First-principles data

Calculations on β-BaV2P4O14 (at 300 K) with r2SCAN+U yield a third-order force as a percentage of the second-order force for classical thermal displacements of 13, a percent of heat-carrying phonon scattering due to four-phonon processes of 8 and an off-diagonal contribution to lattice thermal conductivity in percent of 9. Calculations on BaCuO2 (barium cuprate) (space group Cmcm) (at 600 K) with DFT (r2SCAN) yield a third-order force as a percentage of the second-order force for classical thermal displacements of 28, a percent of heat-carrying phonon scattering due to four-phonon processes of 11 and an off-diagonal contribution to lattice thermal conductivity in percent of 10.